Simulation summary

formula	symmetry	functional	result
NiV2O6	P42/mnm	r2SCAN+U	energy above hull 95 meV/atom; density 4.83 g/cm³
Rb2NiCrSe4	Fddd	r2SCAN+rVV10	energy above hull 77 meV/atom; cohesive energy 3.50 eV/atom; density 4.36 g/cm³
Na2Tl2PtO6	C2/m	r2SCAN	energy above hull 35 meV/atom; cohesive energy 3.73 eV/atom; density 8.00 g/cm³; formation energy with spin-orbit coupling -1.075 eV/atom
AsP	C2/m	r2SCAN+rVV10	energy above hull 25 meV/atom; cohesive energy 3.28 eV/atom; density 4.08 g/cm³
C15H15NO4	P-1	r2SCAN+rVV10	energy above hull 225 meV/atom; cohesive energy 4.99 eV/atom; density 1.44 g/cm³
HgSc(CO3)2	P-1	r2SCAN	energy above hull 0.0 meV/atom; cohesive energy 5.55 eV/atom; density 4.94 g/cm³; formation energy with spin-orbit coupling -1.873 eV/atom
Y2(CN2)NI	Cmmm	r2SCAN	energy above hull 5 meV/atom; cohesive energy 5.86 eV/atom; density 5.00 g/cm³; formation energy with spin-orbit coupling -1.355 eV/atom
FrTiSe2	C2/c	r2SCAN+rVV10	energy above hull 0.0 meV/atom; density 5.00 g/cm³; formation energy with spin-orbit coupling -1.438 eV/atom